SrNbGe3 (P63/mmc) by r2SCAN → reflection dip wavelength λ_dip 530 nm, reflectance R(λ_dip) 47 %
Zr₅Rh₄Zn intermetallic (P4/mmm) by r2SCAN → reflection dip wavelength λ_dip 450 nm, reflectance R(λ_dip) 37 %
magnesium nickel indium germanide Mg₃NiIn₃Ge₂ (P6̄2m) by r2SCAN → reflection dip wavelength λ_dip 460 nm, reflectance R(λ_dip) 59 %
AuNbS2 (P-6m2) by r2SCAN → reflection dip wavelength λ_dip 480 nm, reflectance R(λ_dip) 27 %
CaYPd4Al2 (P-6m2) by r2SCAN → reflection dip wavelength λ_dip 490 nm, reflectance R(λ_dip) 37 %
Ba₂In₃Ga₄Sn intermetallic (P4̄m2) by r2SCAN → reflection dip wavelength λ_dip 650 nm, reflectance R(λ_dip) 58 %
Mg₂Hf₂Zr intermetallic (I4/mmm) by r2SCAN → reflection dip wavelength λ_dip 400 nm, reflectance R(λ_dip) 53 %
scandium zinc germanide Sc₂Zn₆Ge₃ (P6̄2m) by r2SCAN → reflection dip wavelength λ_dip 440 nm, reflectance R(λ_dip) 57 %
Zr₄AlC₂Bi (P6̄m2) by r2SCAN → reflection dip wavelength λ_dip 470 nm, reflectance R(λ_dip) 39 %
SrCuP2 (Cmcm) by r2SCAN → reflection dip wavelength λ_dip 440 nm, reflectance R(λ_dip) 32 %
Zr₅Ru₄Cu intermetallic (P4/mmm) by r2SCAN → reflection dip wavelength λ_dip 460 nm, reflectance R(λ_dip) 45 %
Ni₂₁B₆Sb₂ (Fm3̄m) by r2SCAN → reflection dip wavelength λ_dip 480 nm, reflectance R(λ_dip) 44 %